Calculated properties

bismuth copper oxytelluride (space group P4/nmm, no. 129), n-type carriers | HSE06+SOC | Seebeck coefficient S at room temperature and doping concentration 1e+18 cm⁻³ -402 uV/K | Seebeck coefficient S at room temperature and doping concentration 1e+19 cm⁻³ -258 uV/K | Seebeck coefficient S at room temperature and doping concentration 1e+20 cm⁻³ -106 uV/K | Seebeck coefficient S at room temperature and doping concentration 1e+21 cm⁻³ -36 uV/K
ordered Sn3.5Ge3Si0.5Pb (space group Pm, no. 6) | GGA-PBEsol | E_f 0.12 eV/atom
Mg2Sc2Nb (space group I4/mmm, no. 139) | GGA-PBEsol | E_f 0.03 eV/atom
Cu3CrTe3S (space group R3m, no. 160) | r²SCAN | E_f -0.24 eV/atom
C7H7FN2S (space group P21/c) | r²SCAN+rVV10 | volume per atom 10.2 Å3/atom
SrHgTi2O6 (space group C2/c) | r²SCAN | E above hull 63 meV atom⁻¹ | cohesive energy Ec 5.61 eV/atom | mass per unit volume 5.20 g/cm^3 | formation energy with SOC -2.743 eV/atom
ordered PbS0.25Se0.5Te0.25 (space group F222, no. 22), +3% biaxial strain in the (110) plane, other dimensions held | r²SCAN | average nearest-neighbour interatomic distance 3.108 Å | shortest center-to-vertex distance in the S coordination polyhedron 3.079 Å | longest center-to-vertex distance in the S coordination polyhedron 3.170 Å
SrPdZn3 (space group Cmcm, no. 63) | r²SCAN | Sr 4d contribution to N(EF) in states per eV per Sr atom 0.57 | Pd 4d contribution to N(EF) in states per eV per Pd atom 0.14 | Zn 3d contribution to N(EF) in states per eV per Zn atom 0.007
beta-trisilicon tetranitride, (Hf_Si–Hf_Si) defect complex | HSE (remark: some electrons of Hf_Si–Hf_Si(-3) may be the host's own) | triple acceptor level (−2/−3) above Ev 5.62 eV | triple acceptor level (−2/−3) below Ec 0.16 eV
BaScSi (space group P4/nmm, no. 129) | r²SCAN | d ln M/d ln V 1.31 | bulk modulus of elasticity 38.6 GPa
Ba2CuF6 (space group C2/m, no. 12) | r²SCAN+U | E above hull 18 meV atom⁻¹ | mass per unit volume 5.74 g/cm^3
AgMg2GaSe4 (space group I-42m) | GGA-PBEsol (remark: without LO-TO splitting) | ω_max(Γ) 281 cm⁻¹
BaPtRuO6 (space group P312), at 600 K | r²SCAN | median MFP of heat-carrying phonons 6.8 nm | median speed of heat-carrying phonons 2.4 km s⁻¹ | thermal-conductivity-weighted median phonon lifetime 3.3 ps
Sr3Ti2VO8 (space group P-3m1, no. 164) | r²SCAN+SOC | orbital moment μL of V for spins parallel to the a axis -0.025 Bohr magnetons
MgVF6 (space group C2/m, no. 12), C2/m order with 56% unlike pairs | MACE-MPA-0 (machine-learned potential) | maximum phonon frequency at Γ (simulation cell) 732.5 cm⁻¹ | total energy minus that of the C2/m configuration in which 100% of pairs are unlike 77.28 meV atom⁻¹
ordered Ti0.25Hf0.75 (space group P4/mmm, no. 123) | HSE | computed E_gap 0.00 eV
Y6MnTe2 (space group P-62m, no. 189) | r²SCAN+rVV10 | Y 4d contribution to N(EF) in states per eV per Y atom 0.66 | Mn 3d contribution to N(EF) in states per eV per Mn atom 0.23 | Te 5s contribution to N(EF) in states per eV per Te atom 0.006 | Te 5p contribution to N(EF) in states per eV per Te atom 0.039
NiCu3Zn2 (space group C2/m, no. 12) | r²SCAN | unscreened free-electron (Drude) plasma energy 6.28 eV | minimum unscreened plasma energy over polarizations 5.22 eV | lowest plasmon energy 11.23 eV | −ε1/ε2 at 633 nm 0.98 | αs (opaque sample) 26 % | visible transmittance T_vis at a film thickness of 10 nm 30 %
cobalt arsenide sulfide (space group Pmn2_1, no. 31), n-type carriers | HSE06+SOC | peak thermoelectric power factor per relaxation time at room temperature 14 ×10¹⁰ W/(m K² s) | peak thermoelectric power factor per relaxation time at 600 K 48 ×10¹⁰ W/(m K² s) | peak thermoelectric power factor per relaxation time at 900 K 87 ×10¹⁰ W/(m K² s)
LiBiSnCl6 (space group P-31c) | r²SCAN+rVV10 | Li-site Vzz -0.013 ×10²¹ V/m² | EFG asymmetry parameter η at the Li site 0.00 | unsigned quadrupole coupling constant (QCC) of Li 0.012 MHz | position of the highest-frequency peak in the lithium NQR spectrum 0.006 MHz | Bi-site Vzz 3.99 ×10²¹ V/m² | EFG asymmetry parameter η at the Bi site 0.00
SrAg3Ge2 (space group C2/m) | r²SCAN | ε1 at 633 nm -1.7 | imaginary dielectric function ε2(633 nm) 11
U2Re3Si5 (space group P4/mnc, no. 128) | r²SCAN | magnetic moment 0.00 μB per atom
ZrIrPtIn (space group I-4m2, no. 119) | r²SCAN | density of states at the Fermi level 0.11 per eV per atom
rubidium graphite (space group Fddd, no. 70), n-type carriers | r²SCAN+SOC (remark: The undoped crystal's own electrons and holes change the coefficient by 10 μV/K or more up to 10²⁰ per cm³ at 300 K, up to 10²⁰ at 600 K and up to 10²¹ at 900 K, and the second set's often at heavier doping and lower temperature too. Those values hang on the overlap, and on giving electrons and holes the same relaxation time. r2SCAN can close a real gap. HSE06 gives these bands no gap) | Seebeck coefficient S at room temperature and doping concentration 1e+20 cm⁻³ -7 uV/K | Seebeck coefficient S at room temperature and doping concentration 1e+21 cm⁻³ -6 uV/K